According to r²SCAN+SOC, ScPt6Ga (P4/mmm) has a unit cell volume of 122.5 Å³ and a number of atoms in the cell of 8.
At the r²SCAN+rVV10 level, trigonal Th2P2Te (P-3m1, trigonal) shows a cell volume V (5 atoms) of 146.1 Å³.
According to DFT-PBEsol, Rb2IF (P4/mmm) has a volume of the conventional unit cell (4 atoms) of 157.8 Å³ and a volume per atom of 39.46 Å³.
At the DFT (LDA) level, cubic ThRh3 (Pm-3m, cubic) shows a unit cell volume (Z = 1) of 65.92 Å³ and a volume per atom of 16.48 Å³.
At the DFT (r2SCAN) level, triclinic In17RuMo2SbO36 (P1, triclinic) shows a cell volume V (57 atoms) of 694.8 Å³ and a volume per atom of 12.19 Å³.
According to r²SCAN+rVV10, trigonal GdBi11Ge12Te36 (P3, trigonal) has a unit-cell volume (60 atoms) of 2050 Å³.
At the r²SCAN-L level, hexagonal TiTa3N4 (P-6m2, hexagonal) shows a volume of the conventional unit cell of 85.26 Å³ and a number of formula units Z of 1.
According to r²SCAN+rVV10, tetragonal Ba4Pd (I4/mmm, tetragonal) has a cell volume of 531.1 Å³ and a number of formula units Z of 2.
According to DFT (r2SCAN), orthorhombic Pt3Bi2 (Ibam, orthorhombic) has a volume of the unit cell (20 atoms) of 416.4 Å³ and a volume per atom of 20.82 Å³.
According to DFT (r2SCAN), hexagonal Ta2VB6 (P6/mmm, hexagonal) has a cell volume V (Z = 1) of 79.11 Å³.
According to r²SCAN+U+rVV10, orthorhombic K2CuMnCl5 (Cmc21, orthorhombic) has a volume of the conventional unit cell (36 atoms) of 860.8 Å³ and a volume per atom of 23.91 Å³.
According to PET-OMat-S (machine-learned potential), trigonal ZnSnPbCl6 (P312, trigonal) has a unit cell volume (9 atoms) of 248.1 Å³ and a volume per atom of 27.56 Å³.